{"formula": "VTe2/monolayer MoSSe (Se side down) junction", "xc": "r2SCAN+rVV10", "unrelaxed work of separation W_sep [J/m²]": 0.290, "height of the monolayer above the substrate surface [Å]": 3.66, "WF of the contact [eV]": 4.83, "vacuum level shift on adding the 2D layer [eV]": 0.748}
{"formula": "NbN(100)/monolayer HfSe2 junction", "xc": "r2SCAN+rVV10", "unrelaxed work of separation W_sep [J/m²]": 1.35, "height of the monolayer above the substrate surface [Å]": 2.72, "WF of the contact [eV]": 3.22, "vacuum level shift on adding the 2D layer [eV]": 1.53}